First-principles data

r2SCAN on a learned potential's paths predicts that Pt diffusion via vacancies in B33 ZrPt (path: the easiest) has an Em of 1.80 eV.